First-principles data

Q: What does r²SCAN+rVV10 give for a Ta$_2$AlC(0001)/c-BN(110) stack (remark: this method failed a lab check: work of separation)?
A: The work of separation is 3.77 J/m².

Task: estimate the DD-RSH-CAM result for a Li self-interstitial in LiNb$_3$O$_8$ (No. 63) (remark: further charges may be stable).
Answer: transition level above valence band (+1/0) 5.17 eV and transition level below conduction band (+1/0) 0.59 eV

Q: What does r²SCAN+rVV10 give for Ag2ScAlTe4 (I-4)?
A: The mean Bader charge (Ag) is 0.17 e, the mean Bader charge (Sc) is 1.67 e, the mean Bader charge (Al) is 2.00 e and the mean Bader charge (Te) is -1.00 e.

Task: estimate the DFT (r2SCAN) result for Ba$_2$InAlO$_5$ (No. 194).
Answer: bulk modulus 108 GPa

Task: estimate the HSE12s result for the RhPd$_3$(100) surface (No. 139) (3.9 Å thin film).
Answer: density of states within about 0.2 eV of the Fermi level 0.414 states/eV per atom, spin polarisation near the Fermi level -45.57 % and largest spin moment on one atom 1.947 μB

Q: What does r²SCAN+rVV10 shifted to the HSE06 gap give for MgGeF$_4$ (No. 5)?
A: The onset of direct absorption at 1 per μm is 5.67 eV, the computed onset above band gap is 0.00 eV, the onset of direct absorption at 10 per μm is 5.73 eV, the direct absorption at 589 nm is 0.00 per μm and the efficiency of an ideal solar cell 0.5 μm thick by direct absorption is 0.0 %.

Q: What does DFT (r2SCAN) give for Y$_4$Co$_3$Ga$_{16}$ (No. 123)?
A: The permittivity at 633 nm (ε1) is 5.0 and the permittivity at 633 nm (ε2) is 31.

Task: estimate the r²SCAN with spin–orbit coupling result for LiBiP$_2$O$_7$ (No. 4).
Answer: valence spin splitting 6 meV and conduction spin splitting 130 meV